Simulation summary

## WSeS on PtSeTe
r²SCAN+rVV10 with HSE06 band edges results
conduction-band offset (top layer minus the bottom layer): -0.212 eV

## 2D heterostructure ScOBr/PtTeS
r²SCAN+rVV10 with HSE06 band edges results
conduction-band offset (top layer minus the bottom layer): 2.00 eV